First-principles data

| formula | space group | case | theory | result |
|---|---|---|---|---|
| CaCu2SiSe4 | I-42m, No. 121 | - | HSEsol | calculated minimum direct band gap 2.493 eV; m_h* (harmonic average over directions) 0.625 m_0; shear modulus (VRH average) 13.29 GPa; aggregate Young's modulus Y (VRH) 36.88 GPa; C11 93.53 GPa; C12 63.59 GPa |
| sodium cerium neptunium sulfide Na3CeNp2S6 | C2/m, No. 12 | - | r²SCAN shifted to the HSE06 gap | refractive index at 589 nm normal to the ab plane 2.22; 589 nm refractive index along an indicatrix axis inclined at 31° to b 2.79; refractive index at 589 nm in a direction 31° from the a axis 2.86 |
| Ti-W-Mn compound Ti5WMn4 | P4/mmm, No. 123 | P = 16 GPa | HSE | calculated E_g 0.00 eV |
| silver aluminum selenide | P-4m2, No. 115 | - | r²SCAN and r²SCAN+rVV10 | maximum Pockels coefficient r_max 1.05 pm/V; max. electro-optic FOM (n³r) 16.2 pm/V; largest n³r divided by the dielectric constant along the field 1.93 pm/V |
| strontium cobalt ruthenium oxide Sr3CoRuO6 | C2/c, No. 15 | - | HSE | maximum absolute local magnetic moment on Co (atomic-sphere integration) 2.63 μB; maximum absolute local magnetic moment on Ru (atomic-sphere integration) 1.14 μB; maximum absolute local magnetic moment on O (atomic-sphere integration) 0.16 μB |
| C7H5Cl2O2Re | P2_1/m, No. 11 | - | r²SCAN+rVV10 | C11 22.8 GPa; C12 5.0 GPa; C13 8.8 GPa; C22 26.6 GPa; C23 4.3 GPa; C33 26.5 GPa |
| barium calcium arsenide BaCaAs2 | P-6m2, No. 187 | - | HSE06 with spin–orbit coupling | intrinsic a-axis thermopower at room temperature 68 μV/K; intrinsic a-axis thermopower at 600 K 64 μV/K; intrinsic a-axis thermopower at 900 K 64 μV/K; intrinsic c-axis thermopower at room temperature -628 μV/K; intrinsic c-axis thermopower at 600 K -385 μV/K; intrinsic c-axis thermopower at 900 K -308 μV/K |
| Pt4GeSi3 | Pm, No. 6 | - | r²SCAN | DOS at E_F 0.23 per eV per atom |
| palladium gold fluoride PdAuF5 | P-1, No. 2 | - | r²SCAN | mean Pd spin magnetic moment including the spin polarization it induces 1.9 μB |
| Be2SiON2 | I-4m2, No. 119 | temperature: 300, grain: 20 | Boltzmann equation in r²SCAN | average lattice thermal conductivity at room temperature from the Boltzmann transport equation with r2SCAN 210.83 W/(m·K); minimum over directions of the lattice thermal conductivity κ_l at room temperature from r2SCAN Boltzmann transport 107.96 W/(m·K); lattice thermal conductivity anisotropy ratio κ_max/κ_min at room temperature (BTE, r2SCAN) 2.43; average frequency-normalised phonon linewidth at room temperature (Boltzmann transport, r2SCAN) 0.17 %; wave-like tunneling fraction of the lattice thermal conductivity at room temperature from the Boltzmann transport equation with r2SCAN 0.07 %; average lattice thermal conductivity at room temperature for a grain size of 20 nm (r2SCAN) 36.4 W/(m·K) |
| sodium manganese protactinium telluride Na3Mn2PaTe6 | C2/m, No. 12 | - | r²SCAN+rVV10 | energy separation to the next valence band of the same spin 0.10 eV |
| Pb2STe | R-3m, No. 166 | - | PET-OMAD-S (machine-learned potential) | average lattice thermal conductivity at room temperature 1.347 W/(m·K); lattice thermal conductivity perpendicular to the c axis at room temperature 1.205 W/(m·K); c-axis lattice thermal conductivity at room temperature 1.630 W/(m·K); average κ_L at room temperature (isotopically pure) 1.349 W/(m·K) |
| MnP2O7 | P6_3/m, No. 176 | - | r²SCAN+U | K_0 81 GPa |
| calcium lanthanum cobalt oxide CaLa2CoO6 | R-3, No. 148 | - | GAM | net spin moment 0.10 μB/atom |
| Au3Sn2Sb | P63/mmc | - | r²SCAN+rVV10 | net spin moment 0.00 μB/atom |
| Y-Hf-Pt compound YHf2Pt2 | I4/mmm, No. 139 | - | r²SCAN | DOS at E_F 0.65 per eV per atom |